NbVS3Te [P3m1] by HSE06+D3(BJ) -> unit cell volume (Z = 1) 113.2 Å³, volume per atom 18.87 Å³
Ag3CuSe2 [I4132] by r²SCAN -> unit cell volume (48 atoms) 982.6 Å³
Bi3O4Cl [C2/c] by r²SCAN -> unit-cell volume 610.9 Å³, number of formula units Z 4
TaNb3Ru6 [Amm2] by r²SCAN -> volume of the conventional unit cell 312.6 Å³, number of formula units Z 2